Simulation summary

Within r²SCAN, Ca₂CuAuAs₂ [P6̄m2, no. 187] is found to have a PDOS(E_F) of calcium 3d orbitals per eV per atom of Ca of 0.024, a PDOS(E_F) of copper 3d orbitals per eV per atom of Cu of 0.004, a PDOS(E_F) of gold 5d orbitals per eV per atom of Au of 0.010, a PDOS(E_F) of arsenic 4s orbitals per eV per atom of As of 0.001 and a PDOS(E_F) of arsenic 4p orbitals per eV per atom of As of 0.021.
Within r²SCAN+D3(BJ), neutral V_{Mo} (site 2 of 3) in TaMo₃SSe₇ [P3m1, no. 156] (supercell size: 36 atoms) is found to have a density of electronic states g(E) within roughly 0.4 eV on either side of the Fermi level of 0.420 states/eV per atom.
Tl2U3TaO12 [P-1] was studied in r²SCAN+U, where its electric field gradient V_zz at Tl equals -5.54 ×10²¹ V/m², its EFG asymmetry (Tl) equals 0.82, its electric field gradient V_zz at Ta equals -7.78 ×10²¹ V/m², its EFG asymmetry (Ta) equals 0.66, its magnitude of C_Q(Ta) equals 596 MHz and its highest-frequency Ta NQR line equals 122 MHz.
As measured, SnS2 (P-3m1) has a bulk modulus of 29 GPa (berndtite, single crystal, linear P-V fit to 5 GPa, static compression). Within optB88-vdW, under hydrostatic pressure, 1T-stannic sulfide is found to have a B_0 of 26 GPa.
Within r²SCAN+rVV10, the ordered Cd₀.₅Zn₀.₅Te (110) surface [I4̄2d, no. 122] (terminated by Te over CdZn) is found to have a surface energy per unit area of 0.40 J m-2.
Within r²SCAN+U, perovskite iron titanium trioxide [Pnma, no. 62] is found to have a Pugh's ratio B/G of 2.24, a P-wave velocity V_P of 8.33 km/s, a transverse wave speed c_T of 4.41 km/s, a mean sound speed of 4.93 km/s, a Debye temperature θ_D of 677 K and a κ_min of 2.0 W/m·K.
Within r²SCAN, ordered NbGe₀.₅Si₀.₅Sb [P4̄m2, no. 115] is found to have a color coordinate L* of 76, a CIE 1976 a* coordinate of 0.00, a b* of -5 and a CIE 1976 a,b chroma of 5.
Within r²SCAN shifted to the HSE06 gap, BaAgCuF₆ [P312, no. 149] is found to have a RI (long-wavelength limit) of 1.95, an optical permittivity ε_opt of 3.79, a zero-frequency electronic birefringence Δn(0) of 0.464, a birefringence at 589 nm of 1.218 and an optical absorption edge at 1 μm⁻¹ (direct transitions only) of 1.46 eV.
Within HISS, Rh2Cu3 [I4/mmm] (at 4 GPa) (remark: doubtful: it relaxed to a cell whose proportions differ from the given one's by over 8%) is found to have a density of electronic states g(E) within roughly 0.2 eV on either side of the Fermi level of 0.361 states/eV per atom, a DOS spin polarization near E_F of -30.75 % and a largest on-site spin moment of 1.318 μB.
V₃W [P4/mmm, no. 123] was studied in r²SCAN, where its PDOS(E_F) of vanadium 3d orbitals per eV per atom of V equals 1.26 and its PDOS(E_F) of tungsten 5d orbitals per eV per atom of W equals 0.44.
Mn2Ga [I4/mmm] was studied in r²SCAN, where its mean atomic volume equals 14.5 Å³ per atom.
Within r²SCAN+D3(BJ), TlSiS₃ [P3̄1m, no. 162] (+1.5% isotropic strain within the (0001) plane) is found to have a mean atomic volume of 23.2 Å³ per atom.
Within PBEsol, the LaRh₆In₅ (010) surface [Cmmm, no. 65] (13.6 Å thick) is found to have a workfunction of 4.64 eV.
Within r²SCAN, Fe₃CoP₄ [Pm, no. 6] is found to have a μ_Co of -0.16 μB.
Within r²SCAN+U, the MgCoP₄O₁₂ (111̄) surface [C2/c, no. 15] (terminated by O (out of P₂O₂) over P, O, O, O and 2 O, from the bulk band edges) is found to have a surface IP of 8.89 eV.
Within r²SCAN with HSE06 band edges, Co_{Ga} in ordered Ga₀.₇₅Al₀.₂₅N [Pm, no. 6] (Wyckoff site 1b, x = 0.0, y = 0.5, z = 0.5) is found to have a (2+/+) thermodynamic transition level above the valence band edge of 0.54 eV, a (2+/+) thermodynamic transition level below the conduction band edge of 3.18 eV, a (+/0) thermodynamic transition level above the valence band edge of 0.86 eV, a (+/0) thermodynamic transition level below the conduction band edge of 2.86 eV, a (0/-) thermodynamic transition level above the valence band edge of 2.06 eV and a (0/-) thermodynamic transition level below the conduction band edge of 1.66 eV.
the AgTeF₆ (001) surface [Fm3̄m, no. 225] (8.6 Å thick) was studied in HSE06 (remark: doubtful: it includes the strain energy of another functional's geometry), where its surface energy per unit area equals 0.09 J m-2.
CuMgMn₃O₈ [C2/m, no. 12] was studied in r²SCAN+U, where its m_e* along c equals 1.4 m0, its m_e* along b equals 4.3 m0 and its effective electron mass along a* equals 23 m0.
Within r²SCAN, MnNi₂AuN [P4/mmm, no. 123] is found to have a slope of ln(magnetic moment) vs. ln(volume) of 0.67 and a bulk modulus under hydrostatic loading of 194 GPa.
AuAlS₂ [Pccm, no. 49] was studied in r²SCAN+rVV10, where its hole eff. mass (c direction) equals 0.13 m0, its hole effective mass along b equals 0.79 m0 and its hole effective mass along a equals 2.6 m0.
Within r²SCAN+rVV10, ordered MgSnAs₀.₅P₁.₅ [C2, no. 5] is found to have a κ_L along a at room temperature (BTE, r2SCAN) of 15.72 W/m·K, a κ_L along b at room temperature (r2SCAN, phonon BTE) of 12.76 W/m·K, a lattice thermal conductivity along [001] at room temperature obtained by solving the BTE with r2SCAN force constants of 13.90 W/m·K, a Λ at κ_cum/κ_L = 0.5 (r2SCAN phonon BTE, 300 K) of 214.9 nm, a direction-averaged phonon thermal conductivity of the isotopically pure crystal at room temperature from the Boltzmann transport equation with r2SCAN of 14.78 W/m·K and a proportion of heat-carrying phonon scattering due to four-phonon interactions in an r2SCAN BTE calculation at room temperature of 8.0 %.
hexagonal GST-124 [R3̄m, no. 166] was studied in r²SCAN+SOC (remark: The undoped crystal's own electrons and holes change the coefficient by 10 μV/K or more up to 10¹⁸ per cm³ at 300 K, up to 10¹⁹ at 600 K and up to 10²⁰ at 900 K, and the second set's often at heavier doping and lower temperature too. Those values hang on the gap, and on giving electrons and holes the same relaxation time. r2SCAN usually makes a gap too narrow. HSE06 gives these bands a gap of 0.21 eV), where its undoped a-axis Seebeck coefficient at room temperature equals 19 μV/K, its undoped a-axis Seebeck coefficient at 600 K equals 39 μV/K, its undoped a-axis Seebeck coefficient at 900 K equals 26 μV/K, its thermopower S (undoped, c direction, 300 K) equals 44 μV/K, its thermopower S (undoped, c direction, 600 K) equals 213 μV/K and its thermopower S (undoped, c direction, 900 K) equals 165 μV/K.
ScPt₃(100) (Pm3̄m)/CoAl₂O₄(100) (Fd3̄m) was studied in r²SCAN+rVV10 (remark: this method failed a lab check: work of separation), where its ideal work of separation (W_sep) equals 2.86 J m-2.
Within r²SCAN, Sc₃Ni₆Zn₂ [Im3̄m, no. 229] is found to have a mean Bader effective charge Q_B of Sc of 1.38 e, a mean Bader effective charge Q_B of Ni of -0.58 e and a mean Bader effective charge Q_B of Zn of -0.35 e.